First-principles data

r2SCAN predicts that CuAlOSe (P4/nmm) has an O quadrupolar asymmetry parameter η_Q of 0.00, a modulus of the oxygen nuclear quadrupole coupling e²Qq/h of 0.598 MHz, a highest nuclear quadrupole resonance frequency of oxygen of 0.179 MHz, a principal component of the electric field gradient at the selenium site of 12.8 ×10²¹ V/m² and a Se quadrupolar asymmetry parameter η_Q of 0.00. r2SCAN gives CaCuZn2 (Cmcm) a modulus of the copper nuclear quadrupole coupling e²Qq/h of 22.7 MHz, a highest nuclear quadrupole resonance frequency of copper of 11.6 MHz, a principal component of the electric field gradient at the zinc site of 3.97 ×10²¹ V/m², a Zn quadrupolar asymmetry parameter η_Q of 0.73, a modulus of the zinc nuclear quadrupole coupling e²Qq/h of 11.7 MHz and a highest nuclear quadrupole resonance frequency of zinc of 3.24 MHz.